Simulation summary

## VMnFeSi in F-43m
r²SCAN results
elastic constant (C11): 518 GPa
elastic constant (C12): 159 GPa
elastic constant (C44): 170 GPa

## NbS₈Ta₄ in P6₃/mmc
r²SCAN results
elastic constant (C11): 221 GPa
elastic constant (C12): 59.7 GPa
elastic constant (C13): 43.1 GPa
elastic constant (C33): 151 GPa
elastic constant (C44): 58.2 GPa

## IrMnV₂ in F4̄3m
r²SCAN results
elastic constant (C11): 319 GPa
elastic constant (C12): 133 GPa
elastic constant (C44): 120 GPa

## Mn₈Sc₃Ta in P1
r²SCAN results
elastic constant (C24): 3.2 GPa
elastic constant (C25): -1.2 GPa
elastic constant (C26): -4.2 GPa
elastic constant (C34): -7.9 GPa
elastic constant (C35): 1.7 GPa
elastic constant (C36): -3.0 GPa

## Co3TeO6 in R3
r²SCAN+U results
elastic constant (C11): 289 GPa
elastic constant (C12): 151 GPa
elastic constant (C13): 107 GPa
elastic constant (C33): 239 GPa
elastic constant (C44): 53.3 GPa
elastic constant (C14): 12.1 GPa

## TiFeAs in P-62m
r²SCAN results
elastic constant (C11): 261 GPa
elastic constant (C12): 96.5 GPa
elastic constant (C13): 110 GPa
elastic constant (C33): 233 GPa
elastic constant (C44): 107 GPa

## Cs2Au2ZrTe4 in C222
r²SCAN+rVV10 results
elastic constant (C44): 16.3 GPa
elastic constant (C55): 15.2 GPa
elastic constant (C66): 16.4 GPa

## C₂H₅CuO₄P in P2₁/c
r²SCAN+rVV10 results
elastic constant (C46): 0.5 GPa